When GaBP2 (No. 115) is calculated with PET-OMat-S (machine-learned potential), the unit cell volume is 127.2 Å³ and the number of atoms in the cell is 8.